1. MgGe5 (P-62m): HSE06 volume of the unit cell 112.8 Å³, number of atoms in the cell 6
2. Ge1 Pd4 Si1 (P4/mmm): PET-OMat-S (machine-learned potential) volume of the unit cell 97.84 Å³, number of formula units Z 1
3. Hf5 Mg1 (P4/mmm): HSE06 volume of the conventional unit cell 136.6 Å³, number of atoms in the cell 6, volume per atom 22.77 Å³
4. Pb1 Se3 Sn3 Te1 (Amm2): SG4 volume of the unit cell 443.7 Å³, number of formula units Z 2, volume per atom 27.73 Å³
5. Cs1 Sb1 Se2 (P2₁/c): r2SCAN volume of the conventional unit cell 1223 Å³, number of formula units Z 8
6. Ca2 Si1 Te4 (I-42m): PET-MAD-S 1.6+D3(BJ) (machine-learned potential) unit cell volume (14 atoms) 557.2 Å³
7. F6 In1 Mo1 Pb1 (P-31c): r2SCAN+U cell volume V 331.9 Å³, number of atoms in the cell 18
8. Bi2 Ge1 Sb2 Te7 (P3m1): rev-vdW-DF2 unit cell volume 389.6 Å³, number of atoms in the cell 12
9. Al2 As3 Ga2 Sb1 (Fmm2): PBE unit cell volume (32 atoms) 803.7 Å³, volume per atom 25.12 Å³
10. ScAs3Te6 (R3m): LDA volume of the unit cell (hexagonal axes, Z = 3) 817.5 Å³
11. InAl2P2Sb (Cm): MS-B86bl conventional cell volume (12 atoms) 302.7 Å³
12. Ba1 Ru2 Sn2 (I4/mmm): r2SCAN conventional cell volume (10 atoms) 242.8 Å³, volume per atom 24.28 Å³
13. YHf3Zr2N6 (C2/m): r2SCAN unit cell volume (24 atoms) 292.8 Å³
14. BaLaMgRuO6 (R3): r2SCAN volume of the conventional unit cell (hexagonal axes, Z = 3) 380.1 Å³
15. Ca1 O1 S1 (Imm2): r2SCAN+D3(BJ)-ATM unit-cell volume 107.7 Å³, number of formula units Z 2
16. Ba9Hf7O21(OH)4 (P1): HSE06 cell volume V 633.1 Å³, number of atoms in the cell 45, volume per atom 14.07 Å³